Simulation summary

We ran Stillinger-Weber (force field) on Zn5S4Te (space group I-4m2) and found that its unit-cell volume is 433.6 Å³, its number of formula units Z is 2 and its volume per atom is 21.68 Å³.
We ran PBE+U on GdRhPdSi2 (space group P4/nmm) and found that its unit cell volume is 171.8 Å³ and its number of formula units Z is 2.
When Sc2S (space group I4/mmm) is calculated with DFT-PBEsol, the unit-cell volume (12 atoms) is 202.9 Å³.
We ran EAM (force field) on Fe3Co2PtNi6 (space group Pm) (remark: doubtful: it relaxed to a cell whose proportions differ from the given one's by over 8%) and found that its unit-cell volume is 134.8 Å³ and its number of formula units Z is 1.
When SiMoN2 (space group P3m1) is calculated with PET-OMat-S (machine-learned potential), the volume of the conventional unit cell is 42.24 Å³, the number of atoms in the cell is 4 and the volume per atom is 10.56 Å³.
When YGG garnet is calculated with rev-vdW-DF2, the cell volume (Z = 8) is 1882 Å³.
We ran r2SCAN+rVV10 on Na2TcI6 (space group R-3) and found that its conventional cell volume (hexagonal axes, 27 atoms) is 962.3 Å³.
We ran SevenNet-0 (machine-learned potential) on IrNiGeSi (space group P4mm) and found that its cell volume V (Z = 1) is 55.02 Å³.